Simulation summary

1. PtPd4FeP (P4/mmm): r2SCAN Bader partial charge averaged over Fe sites 0.92 e, Bader partial charge averaged over Pd sites -0.10 e, Bader partial charge averaged over Pt sites -0.61 e, Bader partial charge averaged over P sites 0.07 e